| Crystal | Symmetry | System | Theory | Remark | Result | expt. |
|---|---|---|---|---|---|---|
| Ta3SiC | Cmcm | - | r2SCAN | - | E above hull 12 meV/atom; energy of cohesion 7.91 eV per atom; total DOS at the Fermi energy 0.40 per eV per atom; γ_band 4.75 mJ/(mol K²); theoretical density 13.67 g/cm3; E_form (SOC) -0.685 eV per atom | - |
| Al6 Ti1 V1 | P4/mmm | - | r2SCAN | - | E above hull 74 meV/atom; energy of cohesion 4.18 eV per atom; total DOS at the Fermi energy 0.43 per eV per atom; γ_band 8.00 mJ/(mol K²); theoretical density 3.55 g/cm3 | - |
| As3 Au1 La2 Rh4 | P-4m2 | - | r2SCAN | - | E above hull 80 meV/atom; energy of cohesion 5.08 eV per atom; total DOS at the Fermi energy 0.38 per eV per atom; γ_band 8.9 mJ/(mol K²); theoretical density 9.75 g/cm3; E_form (SOC) -0.915 eV per atom | - |
| Co1 Ir1 La6 | R-3 | - | r2SCAN | - | E above hull 64 meV/atom; energy of cohesion 4.66 eV per atom; total DOS at the Fermi energy 0.87 per eV per atom; γ_band 16.48 mJ/(mol K²); theoretical density 6.57 g/cm3; E_form (SOC) -0.223 eV per atom | - |
| hexagonal Y2O2S | P-3m1 | - | r2SCAN, harmonic, at constant volume | - | harmonic vibrational heat capacity at 298 K calculated with r2SCAN 104.5 J/(mol K) | - |
| NbAl6 | C2/m | - | PBEsol+DMFT | - | linear specific heat coefficient γ 8.211 mJ/(mol K²) | - |
| Au3 Cu1 Y2 | P4mm | - | r2SCAN | - | E above hull 55 meV/atom; energy of cohesion 4.46 eV per atom; total DOS at the Fermi energy 0.36 per eV per atom; γ_band 5.10 mJ/(mol K²); theoretical density 11.43 g/cm3; E_form (SOC) -0.742 eV per atom | - |
| Ca1 O4 V2 | C222_1 | - | r2SCAN+U | - | constant-volume heat capacity at 50 K 8.4 J/(mol K); constant-volume heat capacity at 100 K 40.6 J/(mol K); constant-volume heat capacity at 200 K 101.5 J/(mol K); constant-volume heat capacity at 298 K 133.0 J/(mol K); constant-volume heat capacity at 600 K 162.4 J/(mol K); constant-volume heat capacity at 1000 K 170.1 J/(mol K) | - |
| Nb1 O1 | P4/nmm | - | PBEsol+DMFT | - | linear specific heat coefficient γ 4.138 mJ/(mol K²) | Nb1 O1 (ordered defect NaCl, Pm-3m): Sommerfeld coefficient = 2.48 mJ/(mol K²) |
| Ag2 Au1 Cl8 Pd1 | P-1 | - | r2SCAN+rVV10 | - | E above hull 33 meV/atom; energy of cohesion 2.68 eV per atom; total DOS at the Fermi energy 0.41 per eV per atom; γ_band 11.6 mJ/(mol K²); theoretical density 4.74 g/cm3; E_form (SOC) -0.598 eV per atom | - |
| non-crystalline TiAl | - | - | r2SCAN | a learned potential made the glass; some cells are partly ordered | D(EF) 0.78 per eV per atom; noninteracting Sommerfeld coefficient 2.2 ×10⁻⁴ k_B/K per atom | - |
| Bi3IrO7 | P-1 | - | r2SCAN | - | E above hull 0.0 meV/atom; energy of cohesion 4.25 eV per atom; total DOS at the Fermi energy 0.10 per eV per atom; γ_band 2.5 mJ/(mol K²); theoretical density 9.69 g/cm3; E_form (SOC) -1.060 eV per atom | - |
| Mg3NbAu4 | P4/mmm | +2% biaxial strain in the (001) plane | PBEsol+DMFT | - | linear specific heat coefficient γ 9.496 mJ/(mol K²) | - |
| Cd1 Cl9 Cr2 K3 | P-3m1 | - | r2SCAN+U+rVV10 | - | E above hull 54 meV/atom; total DOS at the Fermi energy 0.09 per eV per atom; γ_band 3.0 mJ/(mol K²); theoretical density 2.89 g/cm3 | - |
| Al1 Ni14 Ta1 | P4/mmm | - | r2SCAN | - | E above hull 49 meV/atom; energy of cohesion 4.95 eV per atom; total DOS at the Fermi energy 1.02 per eV per atom; γ_band 38.4 mJ/(mol K²); theoretical density 9.69 g/cm3; E_form (SOC) -0.159 eV per atom | - |
| HfZrNbTe6 | P3m1 | - | PBEsol+DMFT | - | linear specific heat coefficient γ 13.977 mJ/(mol K²) | - |
| Y5Bi2Sb2 | Cmce | - | r2SCAN+rVV10 | - | E above hull 45 meV/atom; energy of cohesion 4.71 eV per atom; total DOS at the Fermi energy 0.52 per eV per atom; γ_band 11.07 mJ/(mol K²); theoretical density 7.08 g/cm3; E_form (SOC) -1.101 eV per atom | - |
| As2 Co1 La1 Pd1 | P4/nmm | - | r2SCAN | - | E above hull 0.0 meV/atom; energy of cohesion 4.63 eV per atom; total DOS at the Fermi energy 0.40 per eV per atom; γ_band 4.75 mJ/(mol K²); theoretical density 8.44 g/cm3 | - |
| Co1 Cu3 Ni1 | Imm2 | strained +1.8% in shear between [001] and [010] | PBEsol+DMFT | - | linear specific heat coefficient γ 66.00 mJ/(mol K²) | - |
| Ge1 O4 Ti1 | P2/c | - | r2SCAN, quasi-harmonic to first order, at constant pressure, with the electrons' part, if any | - | constant-pressure heat capacity Cp at 300 K computed with the r2SCAN functional 107.4 J/(mol K) | - |
| Pd12 Ti1 V3 | P4/mmm | - | r2SCAN | - | E above hull 0.0 meV/atom; energy of cohesion 4.62 eV per atom; total DOS at the Fermi energy 0.49 per eV per atom; γ_band 18.2 mJ/(mol K²); theoretical density 10.46 g/cm3 | - |
| Sc6ZrIn5 | Immm | - | r2SCAN | - | E above hull 51 meV/atom; energy of cohesion 3.94 eV per atom; total DOS at the Fermi energy 0.76 per eV per atom; γ_band 21.5 mJ/(mol K²); theoretical density 5.71 g/cm3 | - |
| Fe3 Ir4 Rh2 | C2/m | - | r2SCAN | - | E above hull 70 meV/atom; energy of cohesion 6.02 eV per atom; total DOS at the Fermi energy 0.69 per eV per atom; γ_band 14.76 mJ/(mol K²); theoretical density 15.61 g/cm3; E_form (SOC) -0.093 eV per atom | - |
| Fe1 Ga1 Y1 | P4/nmm | - | PBEsol+DMFT | - | linear specific heat coefficient γ 6.936 mJ/(mol K²) | - |